DFT results

Compound	Symmetry	Case	Method	Isochoric heat capacity [MJ/(m³ K)]
NaZr2(PO4)3	R-3c	at 300 K	DFT (r2SCAN)	1.94
LiZn(CO3)(OH)	#31	calculated at 300 K	DFT (r2SCAN)	2.39